Within rVV10, triclinic C10H12Sb2O4 [P-1] is found to have a cell volume per atom of 11.6 Å³/atom.

Within DFT (PBEsol), PbCdSn2Se4 [C2/m] is found to have a cell volume per atom of 25.9 Å³/atom.

Within r2SCAN meta-GGA, LiCaP [P63mc] is found to have a cell volume per atom of 19.0 Å³/atom.

Within DFT (PBEsol), trigonal Br3CsK2 [P-3m1] is found to have a cell volume per atom of 38.7 Å³/atom.